First-principles data

formula; space group; method; enthalpy of formation [eV/atom]; expt.
GaPtScTi; P4mm; r2SCAN meta-GGA; -0.81; -
Sc12HfIn3; P4/mmm; r2SCAN meta-GGA; -0.24; -
Ag2BaMnO6; P-1; r2SCAN+U; -1.33; -
AuBaGe2Sn; I4mm; SevenNet-l3i5 (machine-learned potential); -0.44; -
AsBaGe2PRu4Sr; Amm2; r2SCAN meta-GGA; -0.73; -
AlGaLa4Ru4; C2; HSE06 hybrid DFT; -0.48; -
BiCs3O9Pa2; P-3m1; r2SCAN meta-GGA; -2.60; -
tin dioxide; Pnma; SevenNet-0 (machine-learned potential); -1.55; SnO2 (rutile, P42/mnm): formation enthalpy -138.8 kcal/mol